DFT results

At the OFR2 level, NiCaN (space group P42/mmc, tetragonal) shows a total spin moment of 0.00 μB per formula unit.
According to DFT (r2SCAN), BaSrCaH4Cl2 (space group I4mm) has a total spin moment of 0.00 μB per formula unit.
At the DFT-PBEsol level, Ni9Co2Fe3P7 (space group P-6, hexagonal) shows a total spin moment of 2.45 μB per formula unit.
At the r2SCAN+U level, Li4Co3FeP4O16 (space group Pm, monoclinic) shows a total spin moment of 1.00 μB per formula unit.